DFT results

According to GFN1-xTB (tight binding), As2Ga3P [I-4m2] has a unit cell volume (Z = 2) of 281.7 Å³ and a volume per atom of 23.47 Å³. According to r²SCAN, Ga3GdGeNi [I4mm] has a volume of the conventional unit cell of 420.0 Å³, a number of formula units Z of 4 and a volume per atom of 17.50 Å³. At the GGA-PBEsol level, ZrAgGa2 [P4/mmm] shows a conventional cell volume (4 atoms) of 68.37 Å³ and a volume per atom of 17.09 Å³. At the HSE level, Ti3Fe5RuSiGe2 [Cm] shows a unit cell volume of 284.5 Å³, a number of atoms in the cell of 24 and a volume per atom of 11.86 Å³.